Simulation summary

| Formula | Space group | Theory | Result |
|---|---|---|---|
| Ti2Co2Au | P4/mbm | r²SCAN | N(E_F) with SOC 0.60 per eV per atom |
| Ra(XeF2)5(AsF6)2 | Fmmm | r²SCAN | distance between the nearest arsenic and fluorine atoms 1.74 angstrom; distance between the nearest xenon and fluorine atoms 2.01 angstrom; distance between the nearest radium and fluorine atoms 2.79 angstrom |